## a-Si–B–O–N (30.1 at.% Si, 10 at.% B, 29.4 at.% O and 30.6 at.% N)
r2SCAN+rVV10 results
remark: a learned potential made the glass
mean Born charge (B): 2.08 e
mean Born charge (N): -2.11 e
mean Born charge (O): -1.81 e
mean Born charge (Si): 3.24 e